AuF3 (R-3c) was studied in r2SCAN shifted to the HSE06 gap, where its long-wavelength index of refraction equals 3.39, its electronic dielectric constant equals 11.5, its refractive index at 589 nm equals 6.22, its optical anisotropy Δn in the long-wavelength limit equals 0.066, its birefringence value (Δn) at λ = 589 nm equals 0.143 and its direct-transition absorption onset at α = 1 × 10⁴ cm⁻¹ equals 2.28 eV.

C4H10O (P1, no. 1) was studied in r2SCAN+rVV10 shifted to the HSE06 gap, where its long-wavelength index of refraction equals 1.55, its electronic dielectric constant equals 2.39, its refractive index at 589 nm equals 1.56, its optical anisotropy Δn in the long-wavelength limit equals 0.024, its birefringence value (Δn) at λ = 589 nm equals 0.024 and its Abbe number equals 76.